Calculated properties

EAM (force field) gives Fe3Ni8 (space group C2/m) (remark: without LO-TO splitting) a top optical phonon of 408 cm-1.
r2SCAN gives BaTeF6 (space group Fdd2) an elastic constant (C44) of 17.9 GPa, an elastic constant (C55) of 20.5 GPa and an elastic constant (C66) of 11.2 GPa.
r2SCAN+rVV10 predicts that the (100) surface of Ba4 Bi2 Pt1 (space group I4̄2d) (remark: may be polar) has a surface energy of 0.70 J/m2.
r2SCAN with HSE06 band edges gives Ni substituting for Li in lithium orthoantimonate (Li₃SbO₄) (space group P2/c) (Wyckoff 2e, x = 0, y = 0.65, z = 0.25) (remark: further charges may be stable) a unpaired electrons (charge +3) of 0.00, a unpaired electrons (charge +2) of 1, a unpaired electrons (charge +1) of 2 and a unpaired electrons (charge 0) of 1.
r2SCAN+rVV10 predicts that non-crystalline Ge₂₇Sb₂₅Se₂₄S₂₄ (remark: a learned potential made the glass; this method failed its lab check; its conductivities tend to be low) has a Allen-Feldman thermal conductivity (100 K) of 0.150 W/(m K), a Allen-Feldman thermal conductivity (150 K) of 0.160 W/(m K), a Allen-Feldman thermal conductivity (200 K) of 0.164 W/(m K), a Allen-Feldman thermal conductivity (250 K) of 0.167 W/(m K), a Allen-Feldman thermal conductivity (400 K) of 0.170 W/(m K) and a Allen-Feldman thermal conductivity (500 K) of 0.170 W/(m K).
r2SCAN, from the Fermi surface gives MnAu (space group P4/mmm) a mean plasma frequency of 5.92 eV.
r2SCAN predicts that Fe1 Ni1 Sb2 Zr2 (space group I4̄2d) has a gap slope with pressure of 2.9 meV/GPa, a calculated gap slope with log volume of -0.41 eV, a calculated least direct gap slope with log volume of -0.91 eV and a hydrostatic bulk modulus of 141 GPa.
HSE06 predicts that Ag2 S6 Ti1 V2 (space group C2/m) has a calculated least direct gap of 0.61 eV.
r2SCAN+rVV10 gives C₁₁H₁₃CuNO₆ (space group P2₁) an elastic constant (C46) of -1.0 GPa.
r2SCAN gives BaAl4Sb2O12 (space group I4/m) an elastic constant (C11) of 216 GPa, an elastic constant (C12) of 150 GPa, an elastic constant (C13) of 93.2 GPa, an elastic constant (C33) of 387 GPa, an elastic constant (C44) of 101 GPa and an elastic constant (C66) of 81.2 GPa.
r2SCAN+rVV10 gives Br2 Cl4 Na2 Pu1 (space group C2/m) an energy above hull of 27 meV/atom, a cohesive energy of 3.54 eV/atom, a density of 3.82 g/cm³ and a formation energy with spin-orbit coupling of -1.980 eV/atom.
r2SCAN+rVV10 gives SrLa2YSe4 (space group P2/m) a width of hyperbolic range of 0.00 eV and a mean interband ε2 from 800 to 2500 nm of 5.1.
at 0 K, r2SCAN predicts that Cu1 Dy3 S7 Si1 (space group P6₃) has a largest clamped Pockels coefficient r of 1.39 pm/V, a clamped n³r over the permittivity along the field in the best direction of 1.46 pm/V and a largest clamped n³r of 24.0 pm/V.
r2SCAN+rVV10 predicts that C₁₆H₁₃ClO₂ (space group P2₁) has an energy above hull of 221 meV/atom, a cohesive energy of 5.14 eV/atom and a density of 1.47 g/cm³.
HSE06 predicts that Co4 O8 Sr1 (space group C2/m) has an electronic permittivity of 5.23, a refractive index of 2.29, a birefringence of 0.893, a reflectance below the gap of 0.153 and an electronic polarisability of 22.4 Å³ per formula unit.
r2SCAN+rVV10 with HSE06 band edges predicts that Nb₅Si₃(100) [I4/mcm]/Cu₂ZnGeS₄(001) [I4̄2m] (remark: this method failed a lab check: a barrier's change between two metals on one substrate) has an electron barrier of 1.12 eV and a hole barrier of 0.54 eV.
r2SCAN+U+rVV10 gives TiICl2 (space group Amm2) an energy above hull of 45 meV/atom, a density of 3.37 g/cm³ and a formation energy with spin-orbit coupling of -1.527 eV/atom.
r2SCAN predicts that Ge1 Sc1 V1 (space group P4/nmm) has a density of 5.48 g/cm³, an energy above competing phases of -7 meV/atom, a cohesive energy of 4.87 eV/atom and a states at Fermi level of 0.47 per eV per atom.
r2SCAN predicts that Cu substituting for Ag in Ag1 Pt3 (space group P6̄m2) (substitution level 1/9) has a substitution energy of -0.09 eV.
PBEsol predicts that AgAl (space group P2/m) has a phonon-limited resistivity at 300 K of 8.9 μΩ cm.
r2SCAN+rVV10 gives C8H4O8Pb2 (space group P-1) a shear modulus of 16.9 GPa, a Young's modulus of 44.3 GPa, a Poisson ratio of 0.31, a density of 4.50 g/cm³, a hydrostatic bulk modulus of 34.7 GPa and a universal anisotropy index of 4.2.
r2SCAN+rVV10 predicts that C₁₈H₁₈CoN₄O₆ (space group P1̄) has a site moments (Co) of 2.59 μB.
r2SCAN gives Ir1 Pa1 Pd2 (space group P4/mmm) a mean Bader basin volume (Pa) of 17.3 Å³, a mean Bader basin volume (Ir) of 19.1 Å³ and a mean Bader basin volume (Pd) of 16.2 Å³.
r2SCAN gives Ba3InCl3F6 (space group P63/m) a bulk over shear modulus of 2.09, a longitudinal sound speed of 4.10 km/s, a transverse sound speed of 2.21 km/s, a mean sound speed of 2.47 km/s, a Debye temperature of 269 K and a minimum lattice thermal conductivity of 0.64 W/(m K).
PBEsol gives Hf2Fe2Ir2AlGa (space group P-4m2) (1 + 1 superlattice) a calculated band gap of 0.00 eV.
r2SCAN predicts that Ta6MoIr (space group I4/mmm) (remark: metallic, and in good metals electrons carry most of the heat) has a bulk over shear modulus of 2.23, a longitudinal sound speed of 4.76 km/s, a transverse sound speed of 2.52 km/s, a mean sound speed of 2.82 km/s, a Debye temperature of 326 K and a minimum lattice thermal conductivity of 0.82 W/(m K).
r2SCAN+U gives NiPt(BO3)2 (space group R-3) a highest phonon frequency of 1356 cm-1, a highest longitudinal phonon frequency at gamma of 1353 cm-1, a mean phonon frequency of 560 cm-1, a Debye temperature of the mean phonon frequency of 1075 K, a widest phonon gap of 276 cm-1 and a zero point energy of 104.2 meV/atom.
r2SCAN predicts that O29 Sc6 Si10 (space group P1̄) has a volume of 11.4 Å³/atom.
HSE06 gives Co1 Mn2 N1 (space group P6̄m2) a largest spin moment on one atom of 3.099 μB.
HSE06 gives ordered Hf₀.₅Zr₀.₅B₂ (space group P6/mmm) (superlattice with a 2 + 2 repeat) a calculated band gap of 0.00 eV.
r2SCAN+rVV10 gives NbRuSb(110) [F4̄3m] on a La₂Hf₂O₇(110) [Fd3̄m] substrate a work of separation of 1.08 J/m², a shortest distance across of 1.95 Å and an interface dipole of 1.36 eV.
r2SCAN predicts that CaMgPd2 (space group P4/mmm) has a nearest neighbours (Ca–Pd) of 2.88 Å and a nearest neighbours (Mg–Pd) of 2.88 Å.